Computed values

We ran r2SCAN+U on K₂Mn₃(HPO₃)₄ in R3̄m, no. 166 (remark: without LO-TO splitting) and found that its maximum zone-center phonon frequency (no LO-TO splitting) is 2500 cm⁻¹. We ran r2SCAN+D3(BJ)-ATM on Th₂NAsO in P3m1, no. 156 (biaxially strained by +1.5% in the (0001) plane) (remark: without LO-TO splitting) and found that its maximum zone-center phonon frequency (no LO-TO splitting) is 497 cm⁻¹.